Simulation summary

With r2SCAN, we obtain for tetragonal MoPt6In (P4/mmm, #123) a perceptual lightness L* of 84, an a* of -2, a b* coordinate in CIELAB colour space of 0.00 and a C* value in CIELAB color space of 2.

Calculations on Sc2ZrNi3 (Cmmm) with r2SCAN yield a perceptual lightness L* of 69, an a* of 1, a b* coordinate in CIELAB colour space of -2 and a C* value in CIELAB color space of 2.

Calculations on orthorhombic ScAuGa2 (Cmcm, #63) with r2SCAN yield a perceptual lightness L* of 79, an a* of 1, a b* coordinate in CIELAB colour space of 0.00 and a C* value in CIELAB color space of 1.

With r2SCAN, we obtain for monoclinic Ba3Zn4In2 (C2/m, #12) a perceptual lightness L* of 77, an a* of 4, a b* coordinate in CIELAB colour space of 5 and a C* value in CIELAB color space of 7.

With r2SCAN, we obtain for hexagonal Li3La3InSi2 (P-62m, #189) a perceptual lightness L* of 78, an a* of -3, a b* coordinate in CIELAB colour space of -1 and a C* value in CIELAB color space of 3.

With r2SCAN, we obtain for orthorhombic CaNi2Al3 (Cmcm, #63) a perceptual lightness L* of 73, an a* of 2, a b* coordinate in CIELAB colour space of -2 and a C* value in CIELAB color space of 3.

With r2SCAN, we obtain for ZrRh4Zn2Al (P4/mmm) a perceptual lightness L* of 77, an a* of -3, a b* coordinate in CIELAB colour space of 2 and a C* value in CIELAB color space of 3.

Calculations on SrCa4Al5Sn (P-6m2) with r2SCAN yield a perceptual lightness L* of 80, an a* of -1, a b* coordinate in CIELAB colour space of 1 and a C* value in CIELAB color space of 1.

Calculations on trigonal Ti4CSb2N (P-3m1, #164) with r2SCAN yield a perceptual lightness L* of 76, an a* of 4, a b* coordinate in CIELAB colour space of 5 and a C* value in CIELAB color space of 7.

Calculations on Ba5MgAg4 (P4/mmm) with r2SCAN yield a perceptual lightness L* of 67, an a* of -4, a b* coordinate in CIELAB colour space of -17 and a C* value in CIELAB color space of 17.

Calculations on monoclinic Y4PdPt3 (Pm, #6) with r2SCAN yield a perceptual lightness L* of 72, an a* of 1, a b* coordinate in CIELAB colour space of -3 and a C* value in CIELAB color space of 3.